Calculated properties

Task: estimate the HSE06 result for fluorine on the oxygen site in ordered Hg0.5Cd0.5O in R-3m.
Answer: transition level ε(+/0) measured from the VBM 1.76 eV and transition level ε(+/0) measured down from the CBM 0.16 eV

Task: estimate the SevenNet-l3i5+D3(BJ) (machine-learned potential) result for AgH2N in P-421m.
Answer: lowest ω_opt(Γ) (< 0 if imaginary) -115.7 cm-1

Task: estimate the r2SCAN+rVV10 result for defect chalcopyrite zinc aluminum telluride (at 300 kelvin).
Answer: lattice thermal conductivity κ_L of an individual 100 nm crystallite along the a axis 3.3 W m⁻¹ K⁻¹, κ_L along b in a single 100 nm grain 3.3 W m⁻¹ K⁻¹ and κ_L ∥ c (within one 100 nm grain) 3.4 W m⁻¹ K⁻¹

Q: What does r2SCAN give for amorphous Ta23.4Sr9.1O67.5 (remark: a learned potential made the glass)?
A: The static dielectric constant is 18.308.